alpha-BeH2 in Ibam, electrons; r²SCAN with spin–orbit coupling; (PF/τ)_max (300 K, abs(S) ≥ 100 μV/K) 5.4 ×10¹⁰ W/(m K² s); (PF/τ)_max (600 K, abs(S) ≥ 100 μV/K) 20 ×10¹⁰ W/(m K² s)
LaSe2 in P21/c; r²SCAN+rVV10; number of electrons in occupied 5d states per La atom 1.8; number of electrons in occupied 4f states per La atom 0.2; centre of gravity of the occupied La 4f states with respect to the top of the valence band -1.93 eV; number of electrons in occupied 4p states per Se atom 4.4; centre of gravity of the occupied Se 4p states with respect to the top of the valence band -2.76 eV
Si2N2O in Cmc21, B on Si's site next to O on N's site; r2SCAN meta-GGA; ε(0/-2) − E$_v$ 5.07 eV
GdSnGe in Cmcm; r2SCAN meta-GGA; σ$_{abs}$/V for a small spherical nanoparticle in water at λ = 400–700 nm 16 μm²/μm³; σ$_{abs}$/V for a small spherical nanoparticle in water at λ = 700–1350 nm 5.9 μm²/μm³